DFT results

rhombohedral Ba-Pd-Cu-Ga compound BaPdCuGa [R3m] by DFT (PBEsol) => unit cell volume (hexagonal axes) 271.1 Å³, number of atoms in the cell 12
rhombohedral rubidium scandium selenide RbScSe2 [R-3m] by r2SCAN meta-GGA => conventional cell volume (hexagonal axes) 331.1 Å³, number of formula units Z 3